formula, space group, theory, result
Ba6SbI3Br2, C2/m, r2SCAN+rVV10, Br quadrupolar coupling constant CQ (absolute value) 9.25 MHz; highest NQR transition frequency for Br 4.65 MHz
quadruple perovskite NdCu3Ru4O12, -, r2SCAN+U, Ru quadrupolar coupling constant CQ (absolute value) 44.9 MHz; highest NQR transition frequency for Ru 12.0 MHz; Vzz(O) -7.59 ×10²¹ V/m²; EFG asymmetry (O) 0.50; O quadrupolar coupling constant CQ (absolute value) 4.70 MHz; highest NQR transition frequency for O 1.35 MHz
Mn3PdN antiperovskite, -, r²SCAN, N quadrupolar coupling constant CQ (absolute value) 0.260 MHz; highest NQR transition frequency for N 0.195 MHz
SrCaPdO3, Imm2, r²SCAN, Ca quadrupolar coupling constant CQ (absolute value) 1.72 MHz; highest NQR transition frequency for Ca 0.343 MHz
Sr2Pd4In3Ge, P-4m2, r²SCAN, Ge quadrupolar coupling constant CQ (absolute value) 16.8 MHz; highest NQR transition frequency for Ge 2.80 MHz
ScPt2Zn3, P6/mmm, r²SCAN, Zn quadrupolar coupling constant CQ (absolute value) 25.6 MHz; highest NQR transition frequency for Zn 7.31 MHz
SrMg11Cu, C2/m, r²SCAN, Cu quadrupolar coupling constant CQ (absolute value) 4.18 MHz; highest NQR transition frequency for Cu 2.15 MHz
Ta4ZnGa, P4/mcc, r²SCAN, Zn quadrupolar coupling constant CQ (absolute value) 7.50 MHz; highest NQR transition frequency for Zn 2.25 MHz; Vzz(Ga) 6.58 ×10²¹ V/m²; EFG asymmetry (Ga) 0.00; Ga quadrupolar coupling constant CQ (absolute value) 27.2 MHz; highest NQR transition frequency for Ga 13.6 MHz
Sc2Ti2N3, C2/m, r²SCAN, Ti quadrupolar coupling constant CQ (absolute value) 26.7 MHz; highest NQR transition frequency for Ti 5.62 MHz
NaCrPuO6, C2/c, r2SCAN+U, Cr quadrupolar coupling constant CQ (absolute value) 11.8 MHz; highest NQR transition frequency for Cr 6.26 MHz
Ge2AsTe4, C2/m, r2SCAN+rVV10, As quadrupolar coupling constant CQ (absolute value) 19.7 MHz; highest NQR transition frequency for As 11.2 MHz
La4MgNi, F-43m, r²SCAN, Ni quadrupolar coupling constant CQ (absolute value) 27.1 MHz; highest NQR transition frequency for Ni 13.5 MHz
ScRu2Al, P4/mmm, r²SCAN, Ru quadrupolar coupling constant CQ (absolute value) 44.8 MHz; highest NQR transition frequency for Ru 11.9 MHz; Vzz(Al) 0.97 ×10²¹ V/m²; EFG asymmetry (Al) 0.00; Al quadrupolar coupling constant CQ (absolute value) 3.45 MHz; highest NQR transition frequency for Al 1.03 MHz
Hf3Pd2CuZn3, P-62m, r²SCAN, Pd quadrupolar coupling constant CQ (absolute value) 214 MHz; highest NQR transition frequency for Pd 64.3 MHz; Vzz(Cu) 1.73 ×10²¹ V/m²; EFG asymmetry (Cu) 0.00; Cu quadrupolar coupling constant CQ (absolute value) 9.19 MHz; highest NQR transition frequency for Cu 4.59 MHz
Cs2Na2P2Se6, C2/m, r2SCAN+rVV10, Na quadrupolar coupling constant CQ (absolute value) 3.97 MHz; highest NQR transition frequency for Na 2.23 MHz; Vzz(P) -0.28 ×10²¹ V/m²; EFG asymmetry (P) 0.93
Nb14VRu, P4/mmm, r²SCAN, Ru quadrupolar coupling constant CQ (absolute value) 20.3 MHz; highest NQR transition frequency for Ru 6.09 MHz